Computed values

Crystal, Symmetry, Case, Functional, Self-trapping energy [eV], Depth of the level below the bottom of the conduction band [eV], Structural distortion energy ΔE_dist [eV]
AgC3N2H6S, #2, electron trapped by its own lattice distortion, r2SCAN+rVV10, 0.68, 2.42, 1.74